SrCaRuH6 [F-43m] | HSE06+BSE | refractive index at 589 nm including excitonic effects 2.190